Simulation summary

Au$_4$SnBi$_2$Sb (I4/mmm) by r²SCAN+rVV10 => maximum ρλ over the transport axes 13.3 ×10⁻¹⁶ Ω m²
Mg$_3$CuIn (C2/m) by r2SCAN => maximum ρλ over the transport axes 18.0 ×10⁻¹⁶ Ω m²